Calculated properties

Zr₃Mo₃SiC₅ [#160] by PBEsol with the coupling to phonons => electronic specific heat coefficient γ 12.65 mJ/(mol K²)
NbNi₅Cu₂ [#139] by PBEsol with the coupling to phonons => electronic specific heat coefficient γ 7.31 mJ/(mol K²)